Calculations on Mg on Ga's site next to Mg on Ga's site in wurtzite GaN [P63mc] with DFT (r2SCAN) yield an ε(-/2-) − Ev of 0.51 eV. Calculations on an Al dopant on a Mg site in ordered Mg0.125Zn0.875Se [F-43m] with r²SCAN with HSE06 band edges yield an ε(+/0) − Ev of 2.47 eV and an Ec − ε(+/0) of 0.02 eV. With r²SCAN with HSE06 band edges, we obtain for a La dopant on a Ca site in Ca4Nb2O9 [P21/c] (4e site (0.29, 0.5, 0.77)) (remark: further charges may be stable) an ε(+/0) − Ev of 4.32 eV and an Ec − ε(+/0) of 0.63 eV. Calculations on a native Pd interstitial in palladium(II) selenite (PdSeO3) [P21/m] with r²SCAN+rVV10 with HSE06 band edges yield an ε(2+/+) − Ev of 0.04 eV, an Ec − ε(2+/+) of 2.80 eV, an ε(+/0) − Ev of 1.15 eV, an Ec − ε(+/0) of 1.69 eV, an ε(0/-) − Ev of 2.46 eV and an Ec − ε(0/-) of 0.38 eV.